Simulation summary

[r2SCAN] Ir2LaSi2 (I4/mmm): unit cell volume = 176.6 Å³, number of atoms in the cell = 10
[r2SCAN+rVV10] cubic mercury(II) fluoride: conventional cell volume (Z = 4) = 170.1 Å³
[r2SCAN+rVV10] Pd3NdH4 (C2): volume of the conventional unit cell = 345.3 Å³, number of atoms in the cell = 32
[r2SCAN+rVV10] Zr4HCl4 (R3m): unit cell volume (hexagonal axes, 27 atoms) = 544.6 Å³, volume per atom = 20.17 Å³
[RPBE] AlGa5PSb5 (Cm): unit cell volume = 715.1 Å³, number of formula units Z = 2, volume per atom = 29.79 Å³
[r2SCAN] RbCd(NO2)3 (R3): unit cell volume (hexagonal axes) = 462.7 Å³, number of formula units Z = 3
[AM05] cubic molybdenum monocarbide: volume of the unit cell (Z = 4) = 80.86 Å³
[PBEsol] ScVO4 (Cmcm): unit cell volume = 311.3 Å³, number of atoms in the cell = 24, volume per atom = 12.97 Å³
[PET-OMAD-S (machine-learned potential)] bismuth(III) telluride (C2/c): conventional cell volume (Z = 4) = 655.0 Å³
[r2SCAN] W3Ta (Immm): unit cell volume = 131.1 Å³, number of formula units Z = 2
[PBE] zinc telluride (P6422): cell volume (6 atoms) = 160.0 Å³, volume per atom = 26.67 Å³
[r2SCAN] InScO3 (P63/mmc): unit cell volume = 128.0 Å³, number of atoms in the cell = 10
[SevenNet-0 (machine-learned potential)] RuPtO4 (Cmmm): conventional cell volume = 133.0 Å³, number of formula units Z = 2, volume per atom = 11.08 Å³
[r2SCAN] Li4O6 (Cc): volume of the unit cell (Z = 4) = 370.0 Å³, volume per atom = 9.250 Å³
[r2SCAN] SnGaAu (P4/nmm): cell volume V = 132.1 Å³, number of formula units Z = 2, volume per atom = 22.02 Å³
[r2SCAN] Mg3ZnS4 (Fmm2): cell volume (32 atoms) = 697.8 Å³
[PBEsol] AlPSSe3 (P1): cell volume = 147.6 Å³, number of formula units Z = 1
[optB88-vdW] Bi2Zn (P-3m1): volume of the conventional unit cell (Z = 1) = 85.78 Å³, volume per atom = 28.59 Å³
[r2SCAN] Os3WZrY (P63mc): cell volume V = 213.1 Å³, number of atoms in the cell = 12, volume per atom = 17.76 Å³
[EAM (force field)] AgTi3 (Pm-3m): unit-cell volume = 71.96 Å³, number of atoms in the cell = 4
[PET-MAD-S 1.6 (machine-learned potential)] Nb2TaC3 (Immm): unit cell volume = 135.3 Å³, number of atoms in the cell = 12
[r2SCAN] IrCo2Si6 (P-3m1): conventional cell volume (9 atoms) = 120.5 Å³, volume per atom = 13.39 Å³
[r2SCAN] AuSr2N (Cmcm): unit cell volume (16 atoms) = 377.4 Å³, volume per atom = 23.59 Å³
[HSEsol] AlSc8Cu16Y7Te32 (C2/m): volume of the conventional unit cell = 3377 Å³, number of atoms in the cell = 128, volume per atom = 26.38 Å³